DFT results

Task: estimate the r2SCAN result for Ni3 O4 Pd1 (Cmmm, No. 65).
Answer: cell volume per atom 9.7 Å3/atom

Q: What does MACE-MPA-0 (machine-learned potential) give for Au1 Li1 Lu2 O2 Te2 (P-4m2, No. 115)?
A: The E_f is -2.05 eV/atom.

Q: What does r2SCAN + spin-orbit coupling give for electrons in AgPS3 (C2/m)?
A: The peak τ-scaled power factor σS²/τ at 300 K is 5.7 ×10¹⁰ W/(m K² s), the peak τ-scaled power factor σS²/τ at 600 K is 16 ×10¹⁰ W/(m K² s) and the peak τ-scaled power factor σS²/τ at 900 K is 25 ×10¹⁰ W/(m K² s).

Task: estimate the r2SCAN+rVV10 result for C8H8Cl2N4 (P-1).
Answer: E above hull 302 meV per atom, cohesive energy 4.73 eV/atom and crystal density 1.69 g/cm^3

Q: What does r2SCAN+rVV10 give for C24H30Fe4O14 (P-1, No. 2)?
A: The elastic stiffness constant C45 is 1.3 GPa, the elastic stiffness constant C46 is 8.3 GPa and the elastic stiffness constant C56 is 0.8 GPa.

Q: What does PBEsol give for RbInI4O12 (C2) (+0.5% biaxial strain in the (001) plane)?
A: The electron effective mass is 1.70 m_e.

Q: What does HSE06, of the electrons alone, at long wavelengths give for MgAl2O4 spinel (Fd-3m)?
A: The birefringence Δn is 0.000 and the refractive index (RI) is 1.693.
Measurements on it find a refractive index of 1.72 (mean index).

Task: estimate the r2SCAN result for Cd1 Na2 O1 Te1 (P4/mmm, No. 123).
Answer: E_f -1.14 eV/atom

Q: What does r2SCAN with HSE06 band edges give for the In2AsP (001)/Pt3In interface (remark: this method failed its lab check)?
A: The n-type Schottky barrier is 0.18 eV and the p-type Schottky barrier is 0.57 eV.

Task: estimate the r2SCAN result for Au1 Sr3 (P4/mmm, No. 123).
Answer: E_f -0.39 eV/atom

Task: estimate the r2SCAN with HSE06 band edges result for a Te substitutional on Sb (Te_Sb) in Rh1 S3 Sb1 (Pnma, No. 62) (growth conditions most conducive to defect formation) (remark: further charges may be stable).
Answer: charge-state +1 formation energy (E_F at the VB maximum) 0.24 eV, charge-state 0 formation energy (E_F at the VB maximum) 0.94 eV and charge-state -1 formation energy (E_F at the VB maximum) 1.59 eV

Q: What does r2SCAN give for SrSnC (Cmce)?
A: The magnetic moment per atom is 0.00 μB/atom.

Task: estimate the HSE06 result for BaMg2Zr2O7 (I4/mmm).
Answer: computed band gap E_g 4.69 eV

Q: What does r2SCAN+U give for C2 Ca1 Co1 O6 (R-3, No. 148)?
A: The phonon free energy at 50 K is 103 meV per atom, the phonon free energy at 100 K is 102 meV per atom, the phonon free energy at 200 K is 94 meV per atom, the phonon free energy at 298 K is 80 meV per atom, the phonon free energy at 600 K is 7 meV per atom and the phonon free energy at 1000 K is -139 meV per atom.

Q: What does r2SCAN+rVV10 give for the (110) surface of Ru2PtNiAl4 (P4/mmm) (6.4 Å film)?
A: The average DOS within approximately ±0.2 eV of the Fermi level is 0.406 states/eV per atom.

Task: estimate the r2SCAN+U result for Ba4Mn3ScO12 (R-3m).
Answer: DOS at E_F 0.45 per eV per atom

Task: estimate the r2SCAN+rVV10 result for CmBr2Cl (Pm, No. 6).
Answer: ⟨V_Bader⟩(Cm) 18.9 Å^3, mean atoms-in-molecules (AIM) basin volume for Br 31.4 Å^3 and mean atoms-in-molecules (AIM) basin volume for Cl 25.9 Å^3

Task: estimate the r2SCAN result for Ba1 P1 Rh1 (P213, No. 198).
Answer: shear modulus μ 30.7 GPa, E 82.6 GPa, Poisson's ratio σ 0.34, crystal density 6.56 g/cm^3, bulk modulus (K) 88.2 GPa and universal anisotropy 0.31

Task: estimate the r2SCAN result for the BeTe (001)/Hf4CuSi4 interface.
Answer: specific interface energy γ_i 1.14 J/m^2

Q: What does r2SCAN give for a C15b LaMgNi4(111) slab (outermost layer a half-occupied layer of Ni, subsurface La and, on the other side, outermost layer a half-occupied layer of Ni, subsurface Mg)?
A: The mean specific surface energy is 1.55 J/m^2 and the average of the principal surface stresses (mean of both faces, tension positive) is 2.7 N/m.

Task: estimate the HSE06 + spin-orbit coupling result for n-type conduction in Be2 Cu1 Ga1 Se4 (I-42m, No. 121).
Answer: 600 K Seebeck coefficient when doped to 1e+18 carriers per cubic centimeter -566 μV/K, 600 K Seebeck coefficient when doped to 1e+19 carriers per cubic centimeter -372 μV/K, 600 K Seebeck coefficient when doped to 1e+20 carriers per cubic centimeter -203 μV/K and 600 K Seebeck coefficient when doped to 1e+21 carriers per cubic centimeter -91 μV/K

Task: estimate the PBEsol result for Co5Cu7 (Cmmm).
Answer: cell volume per atom 10.9 Å3/atom

Task: estimate the HSE12 result for Al4P2AsSb (Amm2) (+1.5% biaxial strain in the (001) plane).
Answer: computed minimum direct band gap 1.516 eV

Q: What does r2SCAN give for Mg2AgGa7 (P-4m2)?
A: The PDOS(E_F) of silver 4d orbitals per eV per atom of Ag is 0.065, the PDOS(E_F) of gallium 4s orbitals per eV per atom of Ga is 0.062 and the PDOS(E_F) of gallium 4p orbitals per eV per atom of Ga is 0.21.

Task: estimate the r2SCAN+U result for a neutral Y vacancy in perovskite YTiO3 (Pnma) (Y-rich).
Answer: defect formation energy 4.21 eV

Task: estimate the r2SCAN+rVV10 result for As1 S4 Y1 (P-1, No. 2).
Answer: nearest-neighbour bond length d(As–S) 2.13 Å and nearest-neighbour bond length d(Y–S) 2.73 Å

Task: estimate the r2SCAN result for Mn2CoPo3 (I-4m2).
Answer: magnetic moment per atom 0.00 μB/atom

Q: What does r2SCAN give for Au6 Ca1 Ga3 (P1, No. 1)?
A: The N(E_F) with SOC is 0.31 per eV per atom.

Q: What does r2SCAN with HSE06 band edges give for an Al substitutional on Si (Al_Si) in diopside (CaMgSi2O6) (C2/c, No. 15) (growth conditions most conducive to defect formation)?
A: The ΔH_f (E_F = E_VBM + E_g/2) is -0.03 eV.

Q: What does r2SCAN give for Ti2RhNi8 (C2/m) (on the lattice of V2RhNi8)?
A: The average DOS within approximately ±0.4 eV of the Fermi level is 1.049 states/eV per atom.

Q: What does r2SCAN give for KAlSiO4 (I-4) (+2.4% biaxial strain in the (110) plane)?
A: The softest optical mode frequency at q = 0 (negative if unstable) is 63.02 cm^-1, the relative permittivity ε_r (electronic contribution, averaged over directions) is 2.239 and the long-wavelength refractive index n_∞ averaged over polarisation directions is 1.496.
Experimentally, unstrained KAlSiO4 (kalsilite, P63) has a refractive index of 1.542 (at 589 nm).

Q: What does r2SCAN+U shifted to the HSE06 gap give for Mn2 O5 P1 (P-1, No. 2)?
A: The long-wavelength index of refraction is 1.99, the electronic contribution to the dielectric constant is 3.97, the refractive index at 589 nm is 2.36, the static electronic birefringence is 0.505, the birefringence at 589 nm is 1.252 and the threshold energy for direct absorption of 1 per micrometer is 2.39 eV.